r2SCAN+U run on pyrochlore Lu2V2O7 finished: crystal density = 7.71 g/cm3, decomposition energy ΔEd (compound minus competing phases) = 35 meV/atom
r²SCAN run on cubic CsK6NaGe6Si2 in Pa-3 finished: crystal density = 2.78 g/cm3, decomposition energy ΔEd (compound minus competing phases) = -11 meV/atom, E_coh per atom = 2.74 eV atom⁻¹
r2SCAN+rVV10 run on amorphous Ge38As15Se24Te23 (remark: a learned potential made the glass) finished: mass per unit volume = 4.941 g/cm3, tensile modulus = 25.524 GPa, average coordination number = 2.925, average bond length = 2.527 Å, energy of formation = -0.018 eV atom⁻¹
r2SCAN+U run on monoclinic Ag3NiF6 in P2_1/c finished: crystal density = 6.16 g/cm3, decomposition energy ΔEd (compound minus competing phases) = 12 meV/atom